| Crystal | Symmetry | Theory | Clean-limit London penetration depth (r2SCAN, with any spin-orbit correction) [nm] | r2SCAN superconducting coherence length in the clean limit, including any spin-orbit correction [nm] | Product λ⟨ω²⟩ of EPC constant and mean square phonon frequency in r2SCAN, with any SOC correction [meV²] | α²F-weighted log-average phonon energy from r2SCAN, including any correction for SOC [meV] |
|---|---|---|---|---|---|---|
| rhombohedral Sc2RuZn3 | R-3m | r2SCAN | 51 | 1082 | 134 | 15.5 |